Crystal; Symmetry; Method; Result
O6 Ta1 V2; P4_2/mnm; r2SCAN+U; volume of the conventional unit cell (18 atoms) 191.2 Å³
Ca2 Ni1 Pd1; Fm-3m; TPSS; "volume of the conventional unit cell (16 atoms) 330.1 Å³; volume per atom 20.63 Å³"
Hg1 Li1 Mg1 P1; F-43m; LDA; "volume of the conventional unit cell 275.0 Å³; number of formula units Z 4"
ordered Ge0.8Sn0.2; R3m; PBEsol; "volume of the conventional unit cell (hexagonal axes) 755.3 Å³; number of atoms in the cell 30"
Rh2 Sn1 Te1; Pmn2_1; r2SCAN+rVV10; "volume of the conventional unit cell 148.6 Å³; number of formula units Z 2; volume per atom 18.58 Å³"
Ir2 Pt4 Rh3; C2/m; r²SCAN; volume of the conventional unit cell (18 atoms) 261.4 Å³
Na5(CN2)2(N3); I4/mmm; r²SCAN; volume of the conventional unit cell (Z = 2) 365.7 Å³
In2 Pt2 Te5; P-3m1; r2SCAN+rVV10; "volume of the conventional unit cell 1515 Å³; number of atoms in the cell 54; volume per atom 28.06 Å³"
TaN; P-62m; LDA; "volume of the conventional unit cell 66.49 Å³; number of formula units Z 3"
Ga1 Nb1 Pt1; F-43m; r²SCAN; "volume of the conventional unit cell (12 atoms) 218.9 Å³; volume per atom 18.24 Å³"
FeSnVO6; P42nm; PBE+U; volume of the conventional unit cell (18 atoms) 201.2 Å³
Al2 In1 Ni5; I4/mmm; r²SCAN; volume of the conventional unit cell (16 atoms) 194.9 Å³
O1 Ta6; C2/m; MACE-MPA-0 (machine-learned potential); volume of the conventional unit cell (14 atoms) 233.5 Å³
orthorhombic zinc tin nitride; Pna2_1; r²SCAN; "volume of the conventional unit cell 216.1 Å³; number of atoms in the cell 16"
Fe1 Tl12; Im-3; r²SCAN; "volume of the conventional unit cell 743.6 Å³; number of formula units Z 2"
BeGaAsTe; Pna21; r2SCAN+rVV10; "volume of the conventional unit cell 358.2 Å³; number of formula units Z 4"
TiFe4Co4ZnGa2; I-4m2; r²SCAN; "volume of the conventional unit cell 287.8 Å³; number of formula units Z 2; volume per atom 11.99 Å³"
Ag1 In1 S4 Zn2; I-42m; HISS; volume of the conventional unit cell (Z = 2) 349.5 Å³
ZnAs2; P21/c; optB88-vdW; volume of the conventional unit cell (24 atoms) 576.2 Å³
TlFe(SeO4)2; P-3; r²SCAN; "volume of the conventional unit cell 184.6 Å³; number of atoms in the cell 12; volume per atom 15.38 Å³"
RuNi; P4/mmm; SevenNet-0 (machine-learned potential); "volume of the conventional unit cell 25.00 Å³; number of formula units Z 1"
Mo3 Ti2; R-3m; EAM (force field); "volume of the conventional unit cell (hexagonal axes) 244.9 Å³; number of formula units Z 3; volume per atom 16.33 Å³"
MgSiPAs; I212121; BEEF-vdW; "volume of the conventional unit cell (16 atoms) 361.7 Å³; volume per atom 22.61 Å³"
F2 O6 P2 Te1; P-3; SevenNet-0+D3(BJ) (machine-learned potential); volume of the conventional unit cell (11 atoms) 162.0 Å³
Co3Ni2Si5; P4/mmm; r2SCAN+rVV10; "volume of the conventional unit cell 106.0 Å³; number of atoms in the cell 10"
Ba3 Ge1 O1; P6_3/m; HSE06; "volume of the conventional unit cell 312.3 Å³; number of atoms in the cell 10; volume per atom 31.23 Å³"
La1 Pt1 Sb1; P6_3mc; PBE; volume of the conventional unit cell (6 atoms) 153.7 Å³
C23H13Cl2NO; P-1; r2SCAN+rVV10; "volume of the conventional unit cell 814.4 Å³; number of formula units Z 2; volume per atom 10.18 Å³"
Ge2CuS3; P-3m1; r²SCAN; "volume of the conventional unit cell (Z = 1) 103.3 Å³; volume per atom 17.22 Å³"
MgSnN2; P3m1; PBEsol; "volume of the conventional unit cell 56.15 Å³; number of atoms in the cell 4"
As1 Nb1 P1; C2/m; PBEsol; "volume of the conventional unit cell 201.2 Å³; number of atoms in the cell 12; volume per atom 16.77 Å³"
Co1 Ge2 Pd1 Pt2 Si2; I4mm; PET-OMAD-S (machine-learned potential); volume of the conventional unit cell (16 atoms) 226.6 Å³